| formula | space group | method | remark | result |
|---|---|---|---|---|
| RhFeAgF6 | #102 | PBE+U | another spin order may be lower | magnetic moment 4.00 μB per formula unit |
| LiFe2O6P | #21 | r2SCAN+U | - | net magnetic moment 0.00 μB per formula unit |
| Cu3CoMg4 | #123 | HSE06 | another spin order may be lower | net moment 1.57 μB/formula unit |
| Th2N2Se | #164 | PBE | - | magnetic moment per formula unit 0.00 μB |
| Nb2Ni4O9 | #165 | r2SCAN+U | - | magnetic moment 0.00 μB/formula unit |
| InTh5Te4 | P2/m | r2SCAN+rVV10 | - | net magnetic moment 0.00 μB per formula unit |
| TlPd4As3 | #44 | r2SCAN | - | magnetic moment per formula unit 0.00 μB |
| Ti2NaO2 | #166 | r2SCAN | - | total magnetic moment per formula unit 0.00 μB |